First-principles data

[DFT-PBEsol] AlZr4Ge (I422): Allen–Dynes logarithmic average frequency = 16.8 meV, clean-limit London penetration depth = 67 nm, superconducting coherence length in the clean limit = 1496 nm, twice the first moment of the Eliashberg function α²F(ω) = 142 meV²
[DFT-PBEsol] TiNb2C3 (C2/m): Allen–Dynes logarithmic average frequency = 36.5 meV, clean-limit London penetration depth = 43 nm, superconducting coherence length in the clean limit = 109 nm, relative width of the superconducting gap distribution on the Fermi surface = 29 %, twice the first moment of the Eliashberg function α²F(ω) = 1311 meV²